DFT results

| Compound | Symmetry | Case | Functional | Remark | Formation energy (E$_F$ = E$_g$/2) [eV] |
|---|---|---|---|---|---|
| ordered Mg$_{0.5}$Cd$_{0.5}$Te | Cm | antisite Cd on the Te sublattice, site 2a at 0.81 0 0.93, in the growth that favours it most | r2SCAN+rVV10 with HSE06 band edges | further charges may be stable | 2.86 |
| diamond cubic Si | Fd-3m | interstitial Na, in the growth that favours it most | r2SCAN with HSE06 band edges | - | 1.61 |
| Ag2SO3 | P21/c | interstitial O, in the growth that favours it most | r2SCAN with HSE06 band edges | further charges may be stable | -0.09 |
| Rb$_2$Pt(CN)$_4$ | Imma | H in an interstitial position, in the growth that favours it most | r2SCAN with HSE06 band edges | - | 1.19 |